Simulation summary

* Zr2FeZn intermetallic (space group P4/mmm): r2SCAN magnetisation 0.061 T, spin polarisation at Fermi level 13 %
* ZnMgCd4Se5Te (space group Cm), (001) biaxial strain, ε∥ = -3%, ε⊥ = 0: PBEsol lowest optical phonon at the zone centre (negative if imaginary) 23.29 cm⁻¹
* Ca2CdNpO6 (calcium cadmium neptunium oxide) (space group R3), neptunium-237 Mössbauer spectra: r2SCAN isomer shift against NpAl2 (Np) -62 mm/s
* RbKAgAs (rubidium potassium silver arsenide) (space group Ama2): r2SCAN+rVV10 electrons per atom (filled shells, Rb 4p) 6.0, band centre from the valence band top (filled shells, Rb 4p) -11.79 eV, electrons per atom (filled shells, K 3p) 6.0, band centre from the valence band top (filled shells, K 3p) -14.71 eV, electrons per atom (filled shells, Ag 4d) 9.8, band centre from the valence band top (filled shells, Ag 4d) -3.95 eV
* BaCaGa4O8 (barium calcium gallium oxide) (space group P-31m): HSE06 theoretical band gap 4.57 eV
* Ca2MgMoO6 (calcium magnesium molybdenum oxide) (space group Fm-3m): r2SCAN (remark: doubtful) electron effective mass 1.08 electron masses
* columbite-type Nb2CaO6: r2SCAN electronic permittivity 4.37, ionic permittivity 14.7, refractive index 2.09, birefringence 0.122, reflectance below the gap 0.125, electronic polarisability 14.3 Å³ per formula unit; vs measured: refractive index = 2.07 (fersmite, single crystal, least principal value)
* MgAg2 (space group Cmcm): r2SCAN width of hyperbolic range 0.00 eV, mean interband ε2 from 800 to 2500 nm 30
* half-Heusler MgNiBi (space group F-43m): PBEsol with spin–orbit coupling highest phonon energy 29 meV
* gamma-BeLi2SiO4, electron carriers: r2SCAN with spin–orbit coupling Seebeck coefficient at 600 K (doping 1e+18 per cm³) -512 μV/K, Seebeck coefficient at 600 K (doping 1e+19 per cm³) -316 μV/K, Seebeck coefficient at 600 K (doping 1e+20 per cm³) -138 μV/K
* RbP11 (rubidium phosphide) (space group P2_1/m): r2SCAN+rVV10 energy above hull 0.0 meV/atom, cohesive energy 3.48 eV/atom, density 2.50 g/cm³
* Y3PtGe3 (yttrium platinum germanide) (space group C2/m): r2SCAN (remark: metallic, and in good metals electrons carry most of the heat) bulk over shear modulus 1.66, longitudinal sound speed 4.82 km/s, transverse sound speed 2.79 km/s, mean sound speed 3.09 km/s, Debye temperature 332 K, minimum lattice thermal conductivity 0.75 W/(m K)
* NbVMn2 intermetallic (space group Fm-3m): r2SCAN states at the Fermi level 0.61 per eV per atom
* Rb3HoTm2S6 (rubidium holmium thulium sulfide) (space group C2/m): r2SCAN+rVV10 electron effective mass 0.52 electron masses
* PbTe(110) (Fm-3m) grown on LaAlO3(110) (Pm-3m): r2SCAN+rVV10 work of separation 0.61 J/m², shortest distance across 2.31 Å, interface dipole 0.14 eV
* Ba2ZnS3 (space group Pnma): r2SCAN+rVV10 elastic constant (C44) 28.1 GPa, elastic constant (C55) 30.3 GPa, elastic constant (C66) 36.1 GPa
* Ga8PAs7 (space group R3), Si substituting for Ga (site 2 of 4), 1 in 16: r2SCAN+D3(BJ)-ATM substitution energy 1.27 eV
* Ca3Al2Ge2 (space group Immm): HSE06 with spin–orbit coupling undoped conductivity over relaxation time (c, 300 K) 20 ×10¹⁸ per Ω m s, undoped conductivity over relaxation time (c, 600 K) 19 ×10¹⁸ per Ω m s, undoped conductivity over relaxation time (c, 900 K) 19 ×10¹⁸ per Ω m s
* Sr3Zn4Si4 (space group Immm): r2SCAN colour CIELAB (L*) 73, colour CIELAB (a*) -3, colour CIELAB (b*) -7, colour CIELAB (C*) 8
* Fe2Co4AlGa intermetallic (space group P4/nmm): r2SCAN density of states within about 0.4 eV of the Fermi level 0.417 states/eV per atom, spin polarisation near the Fermi level -9.44 %, largest spin moment on one atom 2.915 μB
* Cu2HgSiTe4(001) (I-42m)/BaO2(001) (I4/mmm): r2SCAN+rVV10 with HSE06 band edges valence offset (film less substrate) 1.90 eV, conduction offset (film less substrate) -1.27 eV
* Ca2Pt4Ga3Sb (calcium platinum gallium antimonide) (space group P-4m2): r2SCAN quadrupole coupling size (Sb) 145 MHz, highest NQR line (Sb) 43.5 MHz
* SnHPO3 (space group Cc): r2SCAN and r2SCAN+rVV10 (remark: signs depend on the cell's orientation) Pockels coefficient (r53) 3.00 pm/V, Pockels coefficient (r33) 2.55 pm/V, Pockels coefficient (r51) 2.32 pm/V, Pockels coefficient (r31) 2.31 pm/V, Pockels coefficient (r11) 1.91 pm/V, Pockels coefficient (r13) 1.74 pm/V
* baddeleyite (ZrO2), gallium on the zirconium site adjacent to niobium on the zirconium site (Ga_Zr–Nb_Zr): HSE06 (remark: the host may rearrange around Ga_Zr–Nb_Zr(+2)) net spin moment (charge +2) 2 μB